Computed values

According to r²SCAN+rVV10, orthorhombic Sb$_{2}$Se$_{2}$S (space group Pnma) has a unit cell volume (20 atoms) of 543.2 Å³.
At the DFT-PBE level, monoclinic gadolinium indate (space group C2/m) shows a unit cell volume of 299.1 Å³ and a number of atoms in the cell of 20.
According to r²SCAN+rVV10, tetragonal ordered Ca$_{4}$Sb$_{0.5}$As$_{2.5}$ (space group I$\bar{4}$) has a unit cell volume (28 atoms) of 723.5 Å³.
According to DFT-PBEsol, triclinic RuNiCu$_{6}$Rh$_{4}$ (space group P$\bar{1}$) has a unit cell volume of 147.6 Å³ and a number of atoms in the cell of 12.